First-principles data

With r2SCAN+rVV10, we obtain for Sr6AsP2N in P21/c (remark: has imaginary modes; without LO-TO splitting) a maximum zone-center phonon frequency (no LO-TO splitting) of 355 cm-1.

Calculations on ordered Ta0.5Nb0.5 in Cmme with DFT-PBEsol (remark: without LO-TO splitting) yield a maximum zone-center phonon frequency (no LO-TO splitting) of 174 cm-1.

Calculations on Be3As2 in P6_3/mmc with DFT (r2SCAN) (remark: without LO-TO splitting) yield a maximum zone-center phonon frequency (no LO-TO splitting) of 649 cm-1.

With DFT-PBEsol, we obtain for Al2B3N5 in I-4m2 (+2% biaxial strain in the (100) plane) (remark: without LO-TO splitting) a maximum zone-center phonon frequency (no LO-TO splitting) of 1088 cm-1.

Calculations on AlSiTe3 in P-31m with r2SCAN+rVV10 (remark: without LO-TO splitting) yield a maximum zone-center phonon frequency (no LO-TO splitting) of 508 cm-1.

Calculations on CdPbSSe in R-3m with PET-MAD-S 1.6 (machine-learned potential) (remark: without LO-TO splitting) yield a maximum zone-center phonon frequency (no LO-TO splitting) of 239 cm-1.

Calculations on MoKLiSe4 in I-4 with DFT (r2SCAN) (remark: without LO-TO splitting) yield a maximum zone-center phonon frequency (no LO-TO splitting) of 350 cm-1.

Calculations on MnZnSi in P4/nmm with SevenNet-0 (machine-learned potential) (remark: not the ground state; without LO-TO splitting) yield a maximum zone-center phonon frequency (no LO-TO splitting) of 357 cm-1.

Calculations on WMgO4 in C2/c with DFT (r2SCAN) (remark: has imaginary modes; without LO-TO splitting) yield a maximum zone-center phonon frequency (no LO-TO splitting) of 902 cm-1. In experiments on WMgO4 (wolframite, P2/c), the highest zone-centre phonon is 916.8 cm⁻¹ (highest Raman-active mode (Ag); infrared modes not listed, Raman spectroscopy).

Calculations on WV4Nb in F-43m with MACE-MPA-0 (machine-learned potential) (remark: without LO-TO splitting) yield a maximum zone-center phonon frequency (no LO-TO splitting) of 262 cm-1.

Calculations on AlIrZrSr in F-43m with MACE-MPA-0 (machine-learned potential) (remark: without LO-TO splitting) yield a maximum zone-center phonon frequency (no LO-TO splitting) of 258 cm-1.

Calculations on Li2TiCrS4 in P2/m with hybrid DFT (HSE06) (remark: without LO-TO splitting) yield a maximum zone-center phonon frequency (no LO-TO splitting) of 367 cm-1.

With hybrid DFT (HSE06), we obtain for SnGeSiO6 in P312 (-3% biaxial strain in the (0001) plane) (remark: without LO-TO splitting) a maximum zone-center phonon frequency (no LO-TO splitting) of 837 cm-1.

Calculations on AlYMgSi2 in P3m1 with hybrid DFT (HSE06) (remark: without LO-TO splitting) yield a maximum zone-center phonon frequency (no LO-TO splitting) of 370 cm-1.

With PET-OMat-S (machine-learned potential), we obtain for AlW2Mo3 in P4/mmm (remark: without LO-TO splitting) a maximum zone-center phonon frequency (no LO-TO splitting) of 309 cm-1.

Calculations on IrNaF6 in R-3 (+1.5% uniaxial strain along [1-100]) with DFT (r2SCAN) (remark: doubtful: the cells may be in different spin or electronic states, so their differences needn't come from the stated change; without LO-TO splitting) yield a maximum zone-center phonon frequency (no LO-TO splitting) of 670 cm-1.